Simulation summary

At the r²SCAN with HSE06 band edges level, Si vacancy in Cu2HgSiSe4 (Pmn21) (remark: further charges may be stable) shows a (2+/0) defect level above the top of the valence band of 0.20 eV and a (2+/0) defect level below the bottom of the conduction band of 0.84 eV. According to r2SCAN, N on O's site next to Si on Ge's site in alpha-quartz GeO2 (P3121) (remark: the host may rearrange around N_O–Si_Ge(+2)) has a (2+/+) defect level above the top of the valence band of 0.10 eV. At the DD-RSH-CAM level, a F vacancy in Rb2Bi2(SeO3)3F2 (Cm) (remark: further charges may be stable) shows a (+/−) defect level above the top of the valence band of 3.80 eV and a (+/−) defect level below the bottom of the conduction band of 2.14 eV. According to HSE06, a native Se interstitial in ordered CdTe0.25Se0.75 (P-43m) has a (2+/+) defect level above the top of the valence band of 0.20 eV, a (2+/+) defect level below the bottom of the conduction band of 1.22 eV, a (+/0) defect level above the top of the valence band of 0.21 eV and a (+/0) defect level below the bottom of the conduction band of 1.21 eV. According to HSE06, a Ga vacancy in ordered AgGaTe0.5S1.5 (C2) (remark: further charges may be stable) has a (+/−) defect level above the top of the valence band of 0.75 eV, a (+/−) defect level below the bottom of the conduction band of 1.17 eV, a (−/2−) defect level above the top of the valence band of 1.35 eV, a (−/2−) defect level below the bottom of the conduction band of 0.56 eV, a (2−/3−) defect level above the top of the valence band of 1.50 eV and a (2−/3−) defect level below the bottom of the conduction band of 0.42 eV. At the HSE06 level, a substitutional S impurity at the F site in LiAsF6 (R-3) (remark: further charges may be stable) shows a (3+/2+) defect level above the top of the valence band of 2.75 eV, a (3+/2+) defect level below the bottom of the conduction band of 5.63 eV, a (2+/+) defect level above the top of the valence band of 2.75 eV, a (2+/+) defect level below the bottom of the conduction band of 5.63 eV, a (+/0) defect level above the top of the valence band of 3.94 eV and a (+/0) defect level below the bottom of the conduction band of 4.44 eV. According to HSE06, interstitial O in 4H-SiC (P63mc) has a (+/0) defect level above the top of the valence band of 0.37 eV, a (+/0) defect level below the bottom of the conduction band of 2.77 eV, a (0/2−) defect level above the top of the valence band of 2.49 eV and a (0/2−) defect level below the bottom of the conduction band of 0.65 eV. At the r²SCAN with HSE06 band edges level, a Sr antisite on the Sc site in Sr6Sc2Al4O15 (C2) shows a (0/−) defect level above the top of the valence band of 1.44 eV and a (0/−) defect level below the bottom of the conduction band of 4.34 eV. At the DD-RSH-CAM level, a Cl vacancy in heidornite (Na2Ca3B5O8(SO4)2(OH)2Cl) shows a (+/−) defect level above the top of the valence band of 6.98 eV and a (+/−) defect level below the bottom of the conduction band of 3.07 eV. According to r²SCAN with HSE06 band edges, a vanadium antisite on the Ga site in GaVO4 (Cmcm) has a (2+/+) defect level above the top of the valence band of 1.21 eV, a (2+/+) defect level below the bottom of the conduction band of 3.55 eV, a (+/0) defect level above the top of the valence band of 2.45 eV, a (+/0) defect level below the bottom of the conduction band of 2.31 eV, a (0/−) defect level above the top of the valence band of 3.70 eV and a (0/−) defect level below the bottom of the conduction band of 1.06 eV. According to r2SCAN, a substitutional As impurity at the Si site paired with a substitutional Zr impurity at the Si site in alpha-quartz SiO2 (remark: the host may rearrange around As_Si–Zr_Si(-1)) has a (+/−) defect level above the top of the valence band of 3.08 eV. At the r²SCAN with HSE06 band edges level, Co on Mg's site in Mg2SiSe4 (Pnma) (site 4a at 0 0 0) shows a (+/0) defect level above the top of the valence band of 0.68 eV, a (+/0) defect level below the bottom of the conduction band of 2.39 eV, a (0/−) defect level above the top of the valence band of 2.13 eV and a (0/−) defect level below the bottom of the conduction band of 0.94 eV. According to HSE06, a native O interstitial in Au2O3 (Fdd2) has a (+/0) defect level above the top of the valence band of 0.08 eV and a (+/0) defect level below the bottom of the conduction band of 2.43 eV. According to HSE06, V on Zn's site in clinopyroxene CaZnGe2O6 (C2/c) has a (3+/2+) defect level above the top of the valence band of 0.01 eV, a (3+/2+) defect level below the bottom of the conduction band of 4.50 eV, a (2+/+) defect level above the top of the valence band of 1.48 eV, a (2+/+) defect level below the bottom of the conduction band of 3.02 eV, a (+/0) defect level above the top of the valence band of 3.81 eV and a (+/0) defect level below the bottom of the conduction band of 0.69 eV. According to HSE06, a Tl vacancy in TlAgTe (Pnma) has a (0/−) defect level above the top of the valence band of 0.00 eV and a (0/−) defect level below the bottom of the conduction band of 1.08 eV. At the r²SCAN+rVV10 with HSE06 band edges level, a substitutional N impurity at the S site in ordered AgInSe0.5S1.5 (C2) (site 2b, x/a = 0, y/b = 0.25, z/c = 0.5) shows a (0/−) defect level above the top of the valence band of 0.57 eV and a (0/−) defect level below the bottom of the conduction band of 0.77 eV. According to HSE06, a substitutional Li impurity at the Cd site in Cu2CdGeSe2S2 (C2) has a (0/−) defect level above the top of the valence band of 0.05 eV and a (0/−) defect level below the bottom of the conduction band of 1.15 eV. At the HSE06 level, a substitutional In impurity at the Cd site in ordered Mg0.2Cd0.8S (R3m) (on the 3a site, fractional coordinates 0, 0, 0.8) shows a (+/0) defect level above the top of the valence band of 2.35 eV and a (+/0) defect level below the bottom of the conduction band of 0.04 eV. According to HSE06, a substitutional Br impurity at the Se site in BiSe2 (C2/m) (Wyckoff position 4i (0.31, 0, 0.38)) has a (+/0) defect level above the top of the valence band of 0.79 eV and a (+/0) defect level below the bottom of the conduction band of 0.00 eV. According to HSE06, a substitutional F impurity at the S site in sulvanite (Cu3VS4) has a (+/0) defect level above the top of the valence band of 0.25 eV, a (+/0) defect level below the bottom of the conduction band of 1.78 eV, a (0/−) defect level above the top of the valence band of 1.52 eV and a (0/−) defect level below the bottom of the conduction band of 0.52 eV. At the r2SCAN level, Ga on Hf's site next to Ta on Hf's site in HfZrO4 (Pc) (an ordered alloy) (remark: some electrons of Ga_Hf–Ta_Hf(-4) may be the host's own; some electrons of Ga_Hf–Ta_Hf(-5) may be the host's own; Ga_Hf–Ta_Hf(-5) may not be converged; the host may rearrange around Ga_Hf–Ta_Hf(-5); the host may rearrange around Ga_Hf–Ta_Hf(-4)) shows a (4−/5−) defect level above the top of the valence band of 4.71 eV. According to HSE06, a S antisite on the Te site in ordered SnTe0.5S1.5 (C2/m) (remark: further charges may be stable) has a (2+/0) defect level above the top of the valence band of 0.07 eV and a (2+/0) defect level below the bottom of the conduction band of 0.98 eV. According to HSE06, a substitutional Sc impurity at the Hf site in Na5Hf2F13 (C2/m) (remark: further charges may be stable) has a (0/−) defect level above the top of the valence band of 1.89 eV and a (0/−) defect level below the bottom of the conduction band of 7.13 eV. At the r²SCAN+rVV10 with HSE06 band edges level, F on Se's site in Ag3VSe3S (R3m) shows a (+/0) defect level above the top of the valence band of 0.11 eV and a (+/0) defect level below the bottom of the conduction band of 1.44 eV. At the HSE06 level, a Si vacancy in BaSi7P10 (P1) (on the 1a site, fractional coordinates 0.49, 0.64, 0.52) (remark: further charges may be stable) shows a (2+/0) defect level above the top of the valence band of 0.07 eV, a (2+/0) defect level below the bottom of the conduction band of 1.31 eV, a (0/2−) defect level above the top of the valence band of 1.12 eV and a (0/2−) defect level below the bottom of the conduction band of 0.26 eV. At the HSE06 level, a Zn vacancy in ordered Mg0.5Zn0.5Se (Pmc21) (remark: further charges may be stable) shows a (2+/0) defect level above the top of the valence band of 0.70 eV, a (2+/0) defect level below the bottom of the conduction band of 2.30 eV, a (0/−) defect level above the top of the valence band of 1.06 eV, a (0/−) defect level below the bottom of the conduction band of 1.94 eV, a (−/2−) defect level above the top of the valence band of 1.19 eV and a (−/2−) defect level below the bottom of the conduction band of 1.81 eV. According to DD-RSH-CAM, Na vacancy in Na2Ga2GeO6 (C2/m) (remark: further charges may be stable) has a (0/−) defect level above the top of the valence band of 2.14 eV and a (0/−) defect level below the bottom of the conduction band of 5.04 eV. At the r²SCAN with HSE06 band edges level, a substitutional Au impurity at the Si site in β-Si3N4 (P63/m) shows a (+/0) defect level above the top of the valence band of 0.68 eV, a (+/0) defect level below the bottom of the conduction band of 5.09 eV, a (0/−) defect level above the top of the valence band of 1.57 eV, a (0/−) defect level below the bottom of the conduction band of 4.20 eV, a (−/2−) defect level above the top of the valence band of 2.61 eV and a (−/2−) defect level below the bottom of the conduction band of 3.16 eV. According to HSE06, a substitutional In impurity at the Cd site in Cu2CdGeTeSe3 (Cm) (remark: further charges may be stable) has a (+/0) defect level above the top of the valence band of 0.80 eV and a (+/0) defect level below the bottom of the conduction band of 0.00 eV. At the HSE06 level, a substitutional Si impurity at the Al site in 2H delafossite CuAlO2 shows a (+/0) defect level above the top of the valence band of 3.37 eV and a (+/0) defect level below the bottom of the conduction band of 0.12 eV. At the DD-RSH-CAM level, a native Ga interstitial in SrGa2O4 (P21/c) shows a (3+/+) defect level above the top of the valence band of 4.53 eV and a (3+/+) defect level below the bottom of the conduction band of 2.09 eV. According to r²SCAN with HSE06 band edges, a substitutional N impurity at the Sb site in Ti2FePtSb2 (I-42d) has a (2+/+) defect level above the top of the valence band of 0.40 eV, a (2+/+) defect level below the bottom of the conduction band of 1.20 eV, a (3−/4−) defect level above the top of the valence band of 0.99 eV and a (3−/4−) defect level below the bottom of the conduction band of 0.61 eV.